According to r2SCAN, LaPt6B2 (P6/mmm) has a principal EFG component V_zz at the La site of 16.7 ×10²¹ V/m², an EFG asymmetry parameter η at the La site of 0.00, an abs(C_Q) for La of 83.1 MHz, a maximum lanthanum nuclear quadrupole resonance (NQR) frequency of 17.8 MHz and an EFG asymmetry parameter η at the B site of 0.00.

At the r2SCAN level, ErScO2Te (P21/m) shows a principal EFG component V_zz at the Sc site of 3.80 ×10²¹ V/m², an EFG asymmetry parameter η at the Sc site of 0.76, an abs(C_Q) for Sc of 20.2 MHz, a maximum scandium nuclear quadrupole resonance (NQR) frequency of 4.07 MHz, a principal EFG component V_zz at the Te site of -4.79 ×10²¹ V/m² and an EFG asymmetry parameter η at the Te site of 0.47.

At the r2SCAN level, HfCoBN (P4/nmm) shows a principal EFG component V_zz at the Hf site of -27.5 ×10²¹ V/m², an EFG asymmetry parameter η at the Hf site of 0.00, an abs(C_Q) for Hf of 2240 MHz, a maximum hafnium nuclear quadrupole resonance (NQR) frequency of 480 MHz, a principal EFG component V_zz at the Co site of 5.32 ×10²¹ V/m² and an EFG asymmetry parameter η at the Co site of 0.01.

According to r2SCAN, YZnAsO (R-3m) has a principal EFG component V_zz at the Y site of -1.81 ×10²¹ V/m², an EFG asymmetry parameter η at the Y site of 0.00, a principal EFG component V_zz at the Zn site of 3.20 ×10²¹ V/m², an EFG asymmetry parameter η at the Zn site of 0.00, an abs(C_Q) for Zn of 9.44 MHz and a maximum zinc nuclear quadrupole resonance (NQR) frequency of 2.83 MHz.

At the r²SCAN+U level, AgVO(AsO4) (C2/c) shows a principal EFG component V_zz at the As site of 1.94 ×10²¹ V/m², an EFG asymmetry parameter η at the As site of 0.38, an abs(C_Q) for As of 14.6 MHz and a maximum arsenic nuclear quadrupole resonance (NQR) frequency of 7.48 MHz.

At the r2SCAN level, LiSmEu2O4 (Pnma) shows a principal EFG component V_zz at the Li site of 0.06 ×10²¹ V/m², an EFG asymmetry parameter η at the Li site of 0.69, an abs(C_Q) for Li of 0.057 MHz and a maximum lithium nuclear quadrupole resonance (NQR) frequency of 0.031 MHz.

At the r²SCAN+rVV10 level, C17H17ClN2O3 (P-1) shows a principal EFG component V_zz at the Cl site of 37.6 ×10²¹ V/m², an EFG asymmetry parameter η at the Cl site of 0.01, an abs(C_Q) for Cl of 74.3 MHz and a maximum chlorine nuclear quadrupole resonance (NQR) frequency of 37.1 MHz.